Computed values

BaIr2Al2 [#129], 193Ir Mössbauer spectroscopy
functional: r²SCAN
site-averaged isomer shift δIS (rel. to Ir metal): 1.06 mm/s

Sc4Ir5In [#123], 193Ir Mössbauer spectroscopy
functional: r²SCAN
site-averaged isomer shift δIS (rel. to Ir metal): 0.53 mm/s

ScTaIr6 [#123], 193Ir Mössbauer spectroscopy
functional: r²SCAN
site-averaged isomer shift δIS (rel. to Ir metal): 0.60 mm/s

MgIr5Al4 [#123], 193Ir Mössbauer spectroscopy
functional: r²SCAN
site-averaged isomer shift δIS (rel. to Ir metal): -0.42 mm/s

CaIr2GaGe [#129], 193Ir Mössbauer spectroscopy
functional: r²SCAN
site-averaged isomer shift δIS (rel. to Ir metal): 0.30 mm/s

ZrIr3Si2 [#12], 193Ir Mössbauer spectroscopy
functional: r²SCAN
site-averaged isomer shift δIS (rel. to Ir metal): -0.01 mm/s

Ba4InIr3O12 [#12], 193Ir Mössbauer spectroscopy
functional: r²SCAN
site-averaged isomer shift δIS (rel. to Ir metal): -0.65 mm/s

NiRh2Ir3 [C2/c], 193Ir Mössbauer spectrum
functional: r²SCAN
site-averaged isomer shift δIS (rel. to Ir metal): 0.51 mm/s